Simulation summary

When Sr₂AgZnF₈ [P-1] is calculated with DFT-HSE06, the largest absolute integrated magnetization in any Ag atomic sphere is 0.62 Bohr magnetons. We ran DFT-HSE06 on AcNiRhO6 [P312] and found that its largest absolute integrated magnetization in any Rh atomic sphere is 0.94 Bohr magnetons and its largest absolute integrated magnetization in any O atomic sphere is 0.13 Bohr magnetons. We ran DFT-HSE06 on ScVF₇ [Cmcm] and found that its largest absolute integrated magnetization in any V atomic sphere is 0.75 Bohr magnetons. When Cs₂AgCl₂F₂ [Cmce] is calculated with DFT-HSE06, the largest absolute integrated magnetization in any Ag atomic sphere is 0.51 Bohr magnetons, the largest absolute integrated magnetization in any Cl atomic sphere is 0.11 Bohr magnetons and the largest absolute integrated magnetization in any F atomic sphere is 0.11 Bohr magnetons. We ran DFT-HSE06 on Sr2YFe2GaO7 [Cc] and found that its largest absolute integrated magnetization in any Fe atomic sphere is 3.29 Bohr magnetons. When TbNiNpO₆ [P-31c] is calculated with DFT-HSE06 (remark: 4f moments left out), the largest absolute integrated magnetization in any Ni atomic sphere is 1.69 Bohr magnetons. We ran DFT-HSE06 on CaNiH₄ [Cmcm] and found that its largest absolute integrated magnetization in any Ni atomic sphere is 1.06 Bohr magnetons. When AgFe₂F₈ [C2/m] is calculated with DFT-HSE06, the largest absolute integrated magnetization in any Fe atomic sphere is 4.08 Bohr magnetons and the largest absolute integrated magnetization in any Ag atomic sphere is 0.61 Bohr magnetons. When Na₂CuP₄O₁₂ [C2/c] is calculated with DFT-HSE06, the largest absolute integrated magnetization in any Cu atomic sphere is 0.80 Bohr magnetons. When NiPSe [P21/c] is calculated with DFT-HSE06, the largest absolute integrated magnetization in any Ni atomic sphere is 0.90 Bohr magnetons. We ran DFT-HSE06 on Nd₂MgFeO₆ [P2₁/c] (remark: 4f moments left out) and found that its largest absolute integrated magnetization in any Fe atomic sphere is 3.31 Bohr magnetons and its largest absolute integrated magnetization in any O atomic sphere is 0.12 Bohr magnetons. We ran DFT-HSE06 on SrNb(PO₄)₂ [C2/m] and found that its largest absolute integrated magnetization in any Nb atomic sphere is 0.47 Bohr magnetons. We ran DFT-HSE06 on BaSr₄Fe₅O₁₅ [P4/mmm] and found that its largest absolute integrated magnetization in any Fe atomic sphere is 3.58 Bohr magnetons. When Fr3YF7 [Cm] is calculated with DFT-HSE06, the largest absolute integrated magnetization in any F atomic sphere is 0.48 Bohr magnetons. When BaZnMoF₇ [P2₁/c] is calculated with DFT-HSE06, the largest absolute integrated magnetization in any Mo atomic sphere is 1.71 Bohr magnetons. We ran DFT-HSE06 on SrAlCr₂O₈ [Cm] and found that its largest absolute integrated magnetization in any Cr atomic sphere is 0.71 Bohr magnetons.